RPBE gives CsPb3O6 (001) (Cmcm, No. 63) (slab: large) (remark: relaxed again to a volume 9% larger than its try's) a RPBE adsorption energy of O of 2.79 eV.